According to diffusion Monte Carlo on cohesion (with LDA's fixed nodes), Y3ScO6 (space group R3) has a cohesive energy by diffusion Monte Carlo of 7.21 eV per atom. At the diffusion Monte Carlo on cohesion (with LDA's fixed nodes) level, Li2O (space group Fm-3m) shows a cohesive energy by diffusion Monte Carlo of 4.01 eV per atom. Experiment gives it a cohesive energy of 4.01 eV per atom (heats of formation).